MgGa2As2Se4 (R-3m) / r²SCAN with spin-orbit coupling / r2SCAN+SOC band gap: 0.23 eV